DFT results

Mn2CuGe in P4/mmm by r²SCAN => unit cell volume (Z = 1) 52.44 Å³
Ca2Zr2N5 in P4/mmm by LDA => unit-cell volume (9 atoms) 130.3 Å³
MgB2N2 in R-3m by r²SCAN => conventional cell volume (hexagonal axes) 108.3 Å³, number of atoms in the cell 15
CdH4 in P1 by r2SCAN+rVV10 => volume of the conventional unit cell 65.15 Å³, number of formula units Z 1
TaAlCu4 in F-43m by r²SCAN => unit-cell volume 313.7 Å³, number of atoms in the cell 24
Mn2IrPd2 in Cmmm by r²SCAN => volume of the unit cell (20 atoms) 286.8 Å³, volume per atom 14.34 Å³
Sc2Ti2BiSb in I4mm by PET-OMat-S (machine-learned potential) => conventional cell volume (Z = 2) 260.6 Å³
Rb3Ag2Cu2O8 in P-1 by r²SCAN => unit-cell volume 260.6 Å³, number of formula units Z 1
NbW in Pm-3m by PET-OMat-S (machine-learned potential) => volume of the unit cell 34.24 Å³, number of formula units Z 1, volume per atom 17.12 Å³
NaHCl2 in Pnnm by PBEsol => cell volume V (Z = 2) 166.5 Å³
IrPdNi4Ge4Si2 in I4mm by r2SCAN+rVV10 => conventional cell volume 327.5 Å³, number of atoms in the cell 24
WAl4 in Cm by AM05 => volume of the unit cell (30 atoms) 472.5 Å³, volume per atom 15.75 Å³
CdZnCl4 in P2/m by PBE+D3(BJ) => volume of the conventional unit cell (6 atoms) 139.3 Å³, volume per atom 23.21 Å³
Na3BaMnO5 in P1 by r²SCAN => unit-cell volume (Z = 1) 140.5 Å³, volume per atom 14.05 Å³
Y4RuAl in C2/c by r²SCAN => unit cell volume 644.9 Å³, number of formula units Z 4, volume per atom 26.87 Å³
calcium arsenide (Ca3As2) in P-3m1 by LDA => unit cell volume (Z = 1) 128.7 Å³, volume per atom 25.74 Å³
Rb2PbTi2O6 in I4/mmm by r²SCAN => volume of the conventional unit cell 341.9 Å³, number of formula units Z 2, volume per atom 15.54 Å³
AgCu2Ti in F-43m by PBEsol => conventional cell volume (Z = 4) 222.3 Å³
Hf2ZrSiO8 in I-4m2 by LAK => unit cell volume 291.6 Å³, number of atoms in the cell 24
Zr3Mo3C2N4 in P-3m1 by PET-MAD-S 1.6 (machine-learned potential) => unit cell volume (Z = 1) 140.3 Å³
Fe4Al3 in I4/mmm by r2SCAN+rVV10 => volume of the unit cell (14 atoms) 176.7 Å³
La2InGe3Al4 in Amm2 by HSE06 => conventional cell volume (Z = 2) 429.1 Å³, volume per atom 21.45 Å³
Mg3HgTe4 in R3m by SevenNet-0 (machine-learned potential) => volume of the unit cell (hexagonal axes, 24 atoms) 842.4 Å³
Ni3Cu in Imm2 by PBEsol => cell volume V (8 atoms) 84.87 Å³, volume per atom 10.61 Å³
TaCo4Al3 in I4/mmm by PBEsol => unit cell volume 192.8 Å³, number of formula units Z 2
CuTa2Sb3 in P-4m2 by PET-OMat-S (machine-learned potential) => unit cell volume 120.4 Å³, number of atoms in the cell 6
Sc3FeRh2 in P4/mmm by HSE06 (remark: doubtful) => unit cell volume (6 atoms) 101.2 Å³, volume per atom 16.87 Å³
V2Ni4Cu3 in C2/m by r²SCAN => cell volume V (Z = 4) 404.6 Å³
ScIn3C3 in P6_3/mmc by HSE06 => cell volume 214.4 Å³, number of atoms in the cell 14
BiGaF6 in R-3 by HSE06 => unit cell volume (hexagonal axes) 392.7 Å³, number of formula units Z 3
Ba2SeS2 in Cmc2_1 by r²SCAN => volume of the unit cell 612.6 Å³, number of atoms in the cell 20, volume per atom 30.63 Å³
L21 Co2FeSi by r²SCAN (remark: doubtful) => unit cell volume 176.9 Å³, number of atoms in the cell 16, volume per atom 11.06 Å³